orthorhombic potassium sodium bismuth arsenide K2Na4BiAs (Pmm2) | PET-MAD-S 1.6 (machine-learned potential) | energy of formation -0.50 eV/atom
monoclinic Sr-Rh-Zn compound Sr3Rh4Zn2 (C2/m) | r2SCAN | energy of formation -0.38 eV/atom
CrF3 (R-3c) | PBE | energy of formation -2.65 eV/atom; vs measured: formation enthalpy -1110 kJ/mol (298 K)
Cu2BeGeSe4 (I-4) | r2SCAN | energy of formation -0.46 eV/atom